| Formula | Symmetry | Case | Method | Remark | Surface energy [J/m2] | experiment |
|---|---|---|---|---|---|---|
| Hf2NiGe2(0 0 1) | C2/m | 8.5 Å film | GAM | doubtful: it includes the strain energy of another functional's geometry | 2.06 | - |
| CrCoAl2(1 0 1) | P4/mmm | - | r²SCAN | - | 2.16 | - |
| Ag2ZnBr2Cl2(0 1 0) | Pmn21 | - | r2SCAN+rVV10 | - | 0.25 | - |
| LaZn2As2(10-11) | P-3m1 | 9.7 Å film | WC | doubtful: it includes the strain energy of another functional's geometry | 0.54 | - |
| Sr2Fe3O3Se2 | Pbam | (100) surface, ending in Fe over O | r²SCAN | - | 0.89 | - |
| RuOs2Al2Ge3(1 1 1) | P-4n2 | - | r²SCAN | - | 2.13 | - |
| SrV(PO4)2(1 1 -1) | C2/m | top layer O, then a half layer of Sr and PO | r2SCAN+U | - | 0.90 | - |
| PtIn6Ga2O8(3 3 1) | Fm-3m | top layer In2O (out of In3GaO), then a half layer of O, 2 O, InGa (out of In3GaO) and Pt | r²SCAN | - | 0.84 | - |
| Ca2Ga3 | Immm | (121) surface | r²SCAN | - | 0.68 | - |
| BeCdGe2As4(1 1 4) | I-42m | - | r2SCAN+rVV10 | - | 0.90 | - |
| Rb2Cu2TeS | P21/m | (100) surface | r²SCAN | - | 0.13 | - |
| LaInWO6(10-12) | P-31c | top layer O, then 2 O | r²SCAN | - | 0.80 | - |
| rutile GeO2 | P42/mnm | (100) surface, 4.4 Å film | r²SCAN | - | 1.18 | - |
| ramsdellite-type TiO2(1 0 0) | - | 14.1 Å film | OFR2 | doubtful: it includes the strain energy of another functional's geometry | 0.68 | TiO2 (rutile, P42/mnm): mean surface energy = 2.2 J/m² (surface enthalpy) |
| Y4Sb3O(1 1 0) | P4/nmm | - | GGA-PBEsol | - | 0.77 | - |
| NiAs-type BaO(10-10) | P63/mmc | 6.5 Å film | rigid-ion Morse (force field) | - | 0.81 | - |